First-principles data

crystal & symmetry & method & result \\
\hline
wurtzite GaAs & P63mc & DFT (PBE) & unit-cell volume 95.03 Å³; number of atoms in the cell 4; volume per atom 23.76 Å³ \\
ZrO2 & Pca21 & DFT (PBEsol) & volume of the unit cell (Z = 4) 134.8 Å³ \\